SrTiInSi2 (Cmcm) by DFT-r2SCAN => unit-cell volume 440.6 Å³, number of atoms in the cell 20, volume per atom 22.03 Å³